When V2O5 (Pmmn) is measured, the bulk modulus is 50 GPa. When beta-vanadium pentoxide is calculated with r²SCAN+rVV10, the bulk modulus K is 66 GPa.